Formula & Space group & System & Functional & Remark & Result & observed \\
\hline
C$_{9}$H$_{13}$NO$_{3}$S$_{2}$ & Pmn2$_{1}$, #31 & - & r²SCAN+rVV10 & - & c-axis electron effective mass 1.4 m₀; electron mass parallel to the a-axis 3.5 m₀; electron effective mass along the b axis 7.5 m₀ & - \\
Cu$_{4}$SnO$_{4}$ & P2/c, #13 & - & r²SCAN+rVV10 & - & magnetization M 0.00 Bohr magnetons per atom & - \\
GeAs$_{4}$Se$_{7}$ & P$\bar{3}$m1, #164 & vacancy on the As sublattice, 2d site at (1/3, 2/3, 0.16), at the chemical potential limit minimizing the defect formation energy & r²SCAN+rVV10 with HSE06 band edges & - & defect formation enthalpy with the Fermi energy at midgap -0.92 eV & - \\
LiPd & P$\bar{6}$m2, #187 & - & r²SCAN & - & ω$_{max}$ 458 1/cm; mean phonon frequency 231 1/cm; Debye temperature Θ$_{D}$ based on the mean phonon frequency ⟨ω⟩ 443 K; maximum phonon gap 0 1/cm; zero-point energy correction 43.0 meV per atom; specific heat at constant volume at 298 K 0.389 J/(g K) & - \\
Ba$_{2}$Ag$_{3}$In$_{4}$Ga & P$\bar{4}$m2, #115 & - & r²SCAN & - & hyperbolic spectral bandwidth Δ(ħω) 0.00 eV; interband ε$_{2}$ averaged over 800–2500 nm 34 & - \\
chalcopyrite ZnSiAs$_{2}$ & - & substitutional Nb on the Zn site, 6.25% Nb substitution & HISS & doubtful & computed widest DOS gap near the Fermi level E$_{F}$ 0.799 eV & undoped ZnSiAs2 (chalcopyrite, I-42d): band gap = 1.7 eV (298 K) \\
C$_{14}$H$_{8}$Fe$_{2}$N$_{2}$O$_{8}$Se$_{2}$ & P2$_{1}$, #4 & - & r²SCAN+rVV10 & - & energy above hull (E$_{hull}$) 366 meV per atom; cohesive energy (E$_{coh}$) 5.16 eV atom⁻¹; crystal density 2.28 g/cm^3 & - \\
Ba2CuTeO6 & C2/m & - & r²SCAN+U, corrected for spin-orbit coupling & - & E$_{form}$ -2.09 eV atom⁻¹ & - \\